formula	space group	theory	result
α-cesium antimony chloride	P321	B3LYP	conventional cell volume 529.3 Å³; number of atoms in the cell 14
W₃RhP₂	P2₁/m	r2SCAN+rVV10	unit-cell volume 166.7 Å³; number of formula units Z 2
half-Heusler ZrPdSn	-	r²SCAN	unit cell volume 257.2 Å³; number of atoms in the cell 12; volume per atom 21.43 Å³
Ga6As5Sb	P3m1	PBEsol	cell volume (Z = 1) 283.7 Å³
chalcopyrite copper aluminum diselenide	-	r²SCAN	unit cell volume 345.6 Å³; number of formula units Z 4; volume per atom 21.60 Å³
NaGdO2	R-3m	r²SCAN	cell volume (hexagonal axes) 172.0 Å³; number of formula units Z 3
TlPbSCl	P3m1	r2SCAN+rVV10	unit cell volume (4 atoms) 116.3 Å³
AuSi	C2/m	r²SCAN	conventional cell volume (8 atoms) 152.5 Å³
PbSnSSe	R-3m	PBEsol	conventional cell volume (hexagonal axes) 623.1 Å³; number of atoms in the cell 24
CdHg₂Te₃	Cmc2₁	r2SCAN+D3(BJ)-ATM	volume of the unit cell (24 atoms) 838.2 Å³
Al₂ZrO₅	Cmcm	MACE-MPA-0 (machine-learned potential)	cell volume 369.8 Å³; number of formula units Z 4; volume per atom 11.56 Å³
wurtz-stannite Cu₂CdSiS₄	-	SCAN	unit cell volume (Z = 2) 303.7 Å³; volume per atom 18.98 Å³
HfZr₃Cu₂	P4mm	PET-OMat-S (machine-learned potential)	volume of the unit cell 115.4 Å³; number of formula units Z 1
rock salt calcium selenide	Fm3̄m	LAK	conventional cell volume 213.4 Å³; number of atoms in the cell 8
SnSiGe2	I-42d	GFN1-xTB (tight binding)	cell volume V 403.1 Å³; number of formula units Z 4; volume per atom 25.19 Å³
Mg₃Cd₂ZnTe₆	P4̄m2	r²SCAN	unit cell volume (12 atoms) 399.9 Å³